Computed values

| Crystal | Space group | Functional | Remark | Result |
|---|---|---|---|---|
| Ag2S | #224 | DFT-LDA | - | volume of the unit cell 145.8 Å³; number of atoms in the cell 6 |
| CoFe4Mn3 | #25 | r2SCAN meta-GGA | doubtful: the cell isn't fully relaxed | volume of the unit cell (8 atoms) 100.7 Å³; volume per atom 12.58 Å³ |
| Co3(AsO4)2 | R-3m | r²SCAN+U | - | volume of the conventional unit cell (hexagonal axes) 422.0 Å³; number of formula units Z 3; volume per atom 10.82 Å³ |
| Si5Ge3SnC | Cm | PET-OMAD-S (machine-learned potential) | - | unit-cell volume 392.6 Å³; number of atoms in the cell 20; volume per atom 19.63 Å³ |
| SSe2TeZn4 | #160 | HSE06 hybrid DFT | - | unit-cell volume (hexagonal axes) 569.7 Å³; number of formula units Z 3 |
| Cl2O2U | #166 | LDA+U | - | unit cell volume (hexagonal axes, 15 atoms) 281.2 Å³ |
| O5SiTe | #4 | r²SCAN+rVV10 | - | cell volume 830.2 Å³; number of atoms in the cell 70; volume per atom 11.86 Å³ |
| BaCu2S3Sr | #47 | r2SCAN meta-GGA | - | cell volume V 1672 Å³; number of formula units Z 11 |
| Fe2GeRh3 | #164 | r2SCAN meta-GGA | - | unit cell volume (Z = 2) 161.7 Å³; volume per atom 13.48 Å³ |
| AlBaF6Li | #14 | r2SCAN meta-GGA | - | unit-cell volume 460.1 Å³; number of atoms in the cell 36 |
| Ba3Sn2 | P4/mbm | r2SCAN meta-GGA | - | unit cell volume 432.4 Å³; number of formula units Z 2 |
| AgBr2FeO | #29 | r²SCAN+U+rVV10 | - | conventional cell volume 475.2 Å³; number of atoms in the cell 20 |
| S2Se2SnTa | #10 | PBE+D3(BJ) | - | unit cell volume 136.9 Å³; number of atoms in the cell 6 |
| B2 MnV | - | DFT (PBE) | - | volume of the conventional unit cell (Z = 1) 23.67 Å³; volume per atom 11.84 Å³ |
| CSi2Y4 | #12 | r2SCAN meta-GGA | - | volume of the unit cell (Z = 2) 307.2 Å³; volume per atom 21.94 Å³ |
| Al2Ca4Cu3Zn3 | #6 | HSEsol | - | volume of the unit cell 228.1 Å³; number of formula units Z 1 |
| AsBrCd2 | #156 | PET-OMAD-S+D3(BJ) (machine-learned potential) | - | volume of the unit cell (Z = 1) 116.6 Å³ |
| GeNi2Si | #11 | DFT (PBE) | - | unit cell volume 103.9 Å³; number of atoms in the cell 8 |
| HfTi3Sn6O20 | Cmmm | r2SCAN meta-GGA | - | cell volume 699.0 Å³; number of formula units Z 2 |
| MnN4PrZn3 | #156 | r2SCAN meta-GGA | - | unit cell volume 115.5 Å³; number of formula units Z 1 |
| InO6Sr2Ta | #12 | HSE06 hybrid DFT | - | unit-cell volume (Z = 2) 268.0 Å³ |
| InTe | #225 | PW91 | - | unit cell volume 247.1 Å³; number of formula units Z 4 |
| MgAlB4 | Immm | DFT (PBEsol) | - | volume of the conventional unit cell (12 atoms) 106.3 Å³ |
| NiAu2Zn | Fm-3m | DFT (PBEsol) | - | cell volume V 229.9 Å³; number of formula units Z 4 |
| Co2F7 | Cm | r²SCAN+U | - | unit cell volume 235.3 Å³; number of atoms in the cell 18 |
| Al2PSb | #160 | r2SCAN meta-GGA | - | unit cell volume (hexagonal axes, 24 atoms) 594.3 Å³; volume per atom 24.76 Å³ |
| In3GaSe4 | P3m1 | PET-OMAD-S+D3(BJ) (machine-learned potential) | - | volume of the conventional unit cell 210.3 Å³; number of atoms in the cell 8; volume per atom 26.28 Å³ |
| MoN3TaW | #156 | DFT (PBEsol) | - | volume of the conventional unit cell (6 atoms) 61.26 Å³; volume per atom 10.21 Å³ |
| CdSb4Sn2Zn | #40 | r2SCAN meta-GGA | - | volume of the conventional unit cell (32 atoms) 1068 Å³; volume per atom 33.38 Å³ |
| Na2Sn2Se3 | I213 | r2SCAN meta-GGA | - | volume of the conventional unit cell (Z = 4) 768.6 Å³ |
| Eu2F3H | #129 | r2SCAN meta-GGA | - | conventional cell volume 191.8 Å³; number of atoms in the cell 12 |
| chalcopyrite CuInTe2 | - | DFT (PBEsol) | - | volume of the conventional unit cell (16 atoms) 473.1 Å³ |